DFT (r2SCAN) predicts that WC-type MoN (P-6m2) (at 600 K) (remark: metallic, and in good metals electrons carry most of the heat; the lattice part leaves out scattering by electrons, so may be too high) has a lattice thermal conductivity of 7.4 W/m-K, a kL (no isotope scattering) of 7.6 W/m-K, a κ_lat (grain size 100 nm) of 6.0 W/m-K, a lattice thermal diffusivity of 1.9 mm²/s, a CV/V of 3.87 MJ/(m³ K) and a Cv-weighted anharmonic phonon linewidth as % of frequency of 6.6. DFT (r2SCAN) predicts that La3InS6 (lanthanum indium sulfide) (P2_12_12) (for T = 600 K) has a lattice thermal conductivity of 0.94 W/m-K, a kL (no isotope scattering) of 0.94 W/m-K, a κ_lat (grain size 100 nm) of 0.85 W/m-K, a lattice thermal diffusivity of 0.56 mm²/s, a CV/V of 1.67 MJ/(m³ K) and a Cv-weighted anharmonic phonon linewidth as % of frequency of 5.4. r2SCAN+rVV10 predicts that CrP2Se6 (R3) (at 300 K) (remark: metallic, and in good metals electrons carry most of the heat; the lattice part leaves out scattering by electrons, so may be too high) has a lattice thermal conductivity of 3.3 W/m-K, a kL (no isotope scattering) of 3.3 W/m-K, a κ_lat (grain size 100 nm) of 2.1 W/m-K, a lattice thermal diffusivity of 2.1 mm²/s, a CV/V of 1.56 MJ/(m³ K) and a Cv-weighted anharmonic phonon linewidth as % of frequency of 1.3. DFT (r2SCAN) predicts that Mg2NiCr3S8 (magnesium nickel chromium sulfide) (R-3m) (for T = 600 K) (remark: metallic, and in good metals electrons carry most of the heat; the lattice part leaves out scattering by electrons, so may be too high) has a lattice thermal conductivity of 3.0 W/m-K, a kL (no isotope scattering) of 3.0 W/m-K, a κ_lat (grain size 100 nm) of 2.3 W/m-K, a lattice thermal diffusivity of 1.4 mm²/s, a CV/V of 2.17 MJ/(m³ K) and a Cv-weighted anharmonic phonon linewidth as % of frequency of 3.4.